At the r2SCAN meta-GGA level, La4IrCu (No. 11) shows a hyperbolic spectral bandwidth Δ(ħω) of 0.00 eV and an absorptive part ε2 of the interband dielectric function averaged from 800 to 2500 nm of 47.

According to r2SCAN meta-GGA, stibiocolumbite (NbSbO4) (T/K = 300) has a κL along a of 2.4 W/(m K), a b-axis lattice thermal conductivity of 1.5 W/(m K) and a lattice thermal conductivity along the c axis of 2.2 W/(m K).

At the r2SCAN meta-GGA level, RbPaIrO6 (Imma) shows a formation enthalpy of -2.12 eV per atom.

According to r2SCAN with spin–orbit coupling, hole-type charge carriers in PtIn6Si2O9 (No. 225) has a S (600 K, doping 1e+18 cm⁻³) of 785 μV K⁻¹, a S (600 K, doping 1e+19 cm⁻³) of 586 μV K⁻¹, a S (600 K, doping 1e+20 cm⁻³) of 388 μV K⁻¹ and a S (600 K, doping 1e+21 cm⁻³) of 186 μV K⁻¹.